Computed values

DFT (LDA) predicts that Sr3PbTe4 (Pm-3m) (remark: doubtful: it includes the strain energy of another functional's geometry) has an E_mix (ref. SrTe and PbTe, both Fm-3m) of 20.80 meV per atom.